First-principles data

We ran r2SCAN on tristrontium aluminate (R-3m, #166) and found that its unit cell volume (hexagonal axes) is 1521 Å³ and its number of atoms in the cell is 99.
We ran r2SCAN on potassium bisulfate (P21, #4) and found that its volume of the unit cell (14 atoms) is 193.5 Å³ and its volume per atom is 13.82 Å³.
We ran PET-OMat-S+D3(BJ) (machine-learned potential) on GaIn4N5 (Imm2) and found that its unit cell volume is 296.7 Å³ and its number of atoms in the cell is 20.
When HfKF5 (Immm, #71) is calculated with r2SCAN+D3(BJ)-ATM, the unit-cell volume (Z = 2) is 277.1 Å³.
We ran PBEsol on chromium nitride (P-6m2, #187) and found that its unit cell volume (2 atoms) is 15.69 Å³.
When PtCu5Al6 (Immm) is calculated with r2SCAN, the unit cell volume is 315.8 Å³ and the number of atoms in the cell is 24.
We ran r2SCAN on Pd6ZnSb2 (P-62m) and found that its conventional cell volume (9 atoms) is 147.9 Å³ and its volume per atom is 16.43 Å³.
When K2ZrF6 (P-62m) is calculated with PBEsol, the unit cell volume is 123.6 Å³, the number of atoms in the cell is 9 and the volume per atom is 13.73 Å³.